First-principles data

When BaSrMnS₃ in Pnma, #62 is calculated with r²SCAN+rVV10, the volume of the unit cell (Z = 4) is 607.0 Å³ and the volume per atom is 25.29 Å³.